DFT results

r²SCAN+rVV10 with HSE06 band edges gives Si (110) on SnO2 (110) a valence-band offset (Si minus SnO2) of 2.80 eV and a conduction-band offset (Si minus SnO2) of 1.06 eV.

DFT (r2SCAN) predicts that monoclinic Gd3SbO3 (space group C2/m, no. 12) (for T = 300 K) has a lattice thermal conductivity of 2.6 W/mK, a phonon thermal conductivity of the isotopically pure crystal of 2.6 W/mK, a lattice thermal conductivity of a polycrystal with 100 nm grains of 1.9 W/mK, a lattice thermal diffusivity (D_lat) of 1.4 mm²/s, an isochoric volumetric heat capacity of 1.90 MJ/(m³ K) and an anharmonic phonon line width in % of frequency (heat-capacity-weighted average) of 3.1.

DFT (r2SCAN) gives LBO (LiB3O5) (space group Pna21) (at 600 K) a phonon thermal conductivity along the a axis of 2.9 W/mK, a lattice thermal conductivity along [010] of 2.9 W/mK and a κL,c of 4.2 W/mK.

DFT (r2SCAN) predicts that monoclinic In5Ag13 (space group Pm, no. 6) has an average net Bader charge per Ag atom of -0.12 e and an average net Bader charge per In atom of 0.32 e.

DFT (r2SCAN) predicts that the GaSb (100)/Er3Si5 interface has an interfacial energy γ of 0.456 J m⁻².

DFT (r2SCAN) predicts that monoclinic V3C2 (space group P21/m, no. 11) has a density of states at the Fermi level of 0.66 per eV per atom.

r²SCAN+rVV10 gives orthorhombic Bi4Ba5 (space group Cmce, no. 64) a DOS effective mass md* of the conduction band of 3.3 mₑ, an effective DOS Nc (T = 300 K) of 1.5e+20 cm⁻³, an energy difference between the first and second conduction bands of 0.00 eV, a hole effective mass mh* of 0.62 mₑ, a hole DOS effective mass of 0.78 mₑ and an effective density of states at the valence band edge at 300 K of 1.7e+19 cm⁻³.

r²SCAN+rVV10 with HSE06 band edges gives the Sb_i defect in hexagonal antiperovskite Ba3SbN (space group P63/mmc, no. 194) (in the growth limit that most favours this defect) a formation energy (EF = Eg/2) of 3.18 eV.

DFT (r2SCAN) gives diffusion of interstitial vanadium in bixbyite indium(III) oxide (q = +5) a 3D migration barrier of 1.62 eV.

DFT (r2SCAN) gives hexagonal Zn5Nd (space group P6/mmm, no. 191) a shear modulus of elasticity of 45.8 GPa, a Young's modulus (Y) of 117 GPa, a Poisson's ratio ν of 0.28, a density of 7.57 g cm⁻³, a bulk modulus of 87.1 GPa and an elastic anisotropy index Aᵁ of 0.73.

r²SCAN + SOC predicts that pyrochlore Ta2Sn2O7 (remark: The undoped crystal's own electrons and holes change the coefficient by 10 μV/K or more up to 10¹⁸ per cm³ at 900 K, and the second set's often at heavier doping and lower temperature too. Those values hang on the gap, and on giving electrons and holes the same relaxation time. r2SCAN usually makes a gap too narrow. HSE06 gives these bands a gap of 2.27 eV; The holes are so heavy that they may hop rather than move in bands, which the calculation assumes) has a S (undoped, τ ∝ 1/DOS, 900 K) of -656 μV K⁻¹.

Boltzmann equation in the hybrid HSE06 gives trigonal CuLaTe2 (space group P3m1, no. 156) a κC/(κP + κC) at 300 K (phonon BTE, HSE06) of 3.00 %, an anisotropy factor κ_lat(max)/κ_lat(min) at T = 300 K from the BTE with the HSE06 hybrid functional of 1.21, a κL along the lowest-κ direction at 300 K (HSE06, BTE) of 1.99 W/mK, a phonon ⟨Γ/ω⟩ at 300 K (HSE06, BTE) of 2.70 %, a direction-averaged lattice thermal conductivity κ_lat at 300 K from the HSE06 phonon BTE of 2.27 W/mK and a κl,avg (HSE06, T = 300 K, grain size 20 nm) of 0.920 W/mK.

r²SCAN with HSE06 band edges predicts that the Va_O defect in orthorhombic Zn2MgO3 (space group Imm2, no. 44) (Wyckoff 4d, x = 0, y = 0.17, z = 0.75, most favourable chemical potentials for this defect) (remark: further charges may be stable) has a formation energy (EF = Eg/2) of 1.09 eV.

PET-OMat-S (machine-learned potential) predicts that trigonal CGe5Si2 (space group P3m1, no. 156) has a cell volume per atom of 20 Å^3/atom.

BEEF-vdW predicts that the (11-20) surface of Y3PS2 (space group P-3m1) (7.8 Å film) (remark: doubtful: it includes the strain energy of another functional's geometry) has a surface formation energy of 1.3 J m⁻².

DFT (r2SCAN) gives monoclinic BiCmO3 (space group C2/m, no. 12) a ⟨V_Bader⟩(Bi) of 19.7 Å³, a ⟨V_Bader⟩(Cm) of 17.1 Å³ and a ⟨V_Bader⟩(O) of 13.9 Å³.

DFT (r2SCAN) gives monoclinic AlSrSiN3 (space group P21, no. 4) (for T = 300 K) a median free path of the heat carriers of 240 nm, a median speed of heat-carrying phonons of 4.3 km s⁻¹ and a τ_median of heat-conducting phonons of 43 ps.

r²SCAN with HSE06 band edges gives the Br_Se defect in trigonal Pt2TlSe3 (space group P-3m1, no. 164) (in the growth limit that most favours this defect) (remark: further charges may be stable) a formation energy (EF = Eg/2) of 1.29 eV.

DFT (PBEsol) predicts that tetragonal Ba2AsH (space group P4/nmm, no. 129) has a cell volume per atom of 27 Å^3/atom.

DFT (r2SCAN) predicts that cubic OsSmBa2O6 (space group Fm-3m, no. 225) has a main component Vzz of the EFG tensor at Ba of 0.148 ×10²¹ V/m², a η of the EFG at Ba of 0.00, an absolute value of the nuclear quadrupole coupling constant of barium of 0.844 MHz, a highest-frequency Ba NQR line of 0.422 MHz, a main component Vzz of the EFG tensor at O of 4.41 ×10²¹ V/m² and a η of the EFG at O of 0.05.

DFT (r2SCAN) predicts that MgAgGa (space group P-6m2) has an unscreened Drude plasma energy of 7.23 eV, a smallest eigenvalue of the unscreened plasma frequency tensor of 6.71 eV, a lowest plasmon frequency of 10.76 eV, a plasmonic FOM (−Re ε/Im ε) at 633 nm of 0.19, a solar energy absorption of an opaque layer of 26 % and a light transmittance τv of a 10 nm layer of 13 %.

HSE06 with r²SCAN's spin-orbit shift gives SnS2 on BiOBr a calculated band gap Eg of BiOBr of 3.08 eV and a calculated band gap Eg of SnS2 of 2.46 eV.

r²SCAN and r²SCAN+rVV10 gives Sr4Te2SeS (space group P2/m) a highest infrared-active longitudinal optical mode frequency of 223 cm-1.

DFT (r2SCAN) gives trigonal SnCdMgS3 (space group P3m1, no. 156) a lowest ω_opt(Γ) (< 0 if imaginary) of 56.15 cm-1.